Computed values

compound; symmetry; theory; result
FeSeCl7; P1; r²SCAN+U+rVV10; cell volume V (18 atoms) 478.1 Å³
Cd4Sc5; P63/mcm, #193; r²SCAN; "cell volume V 405.2 Å³; number of atoms in the cell 18; volume per atom 22.51 Å³"
PdRbCsCl6; F-43m, #216; GGA-PBEsol; "cell volume V 1006 Å³; number of formula units Z 4; volume per atom 27.93 Å³"
Fe10CoPd; C2/m; r²SCAN; "cell volume V 289.5 Å³; number of formula units Z 2; volume per atom 12.06 Å³"
Mg3Au2Bi; P4/mmm; r²SCAN; "cell volume V 123.4 Å³; number of formula units Z 1"
ZnTe; P6422; SG4; cell volume V (Z = 3) 149.7 Å³
Al3GaO6; R-3, #148; GGA-PBEsol; "cell volume V (hexagonal axes) 283.0 Å³; number of atoms in the cell 30"
Pb4SSeTe2; Pmm2, #25; vdW-DF-C09; "cell volume V 247.1 Å³; number of formula units Z 1"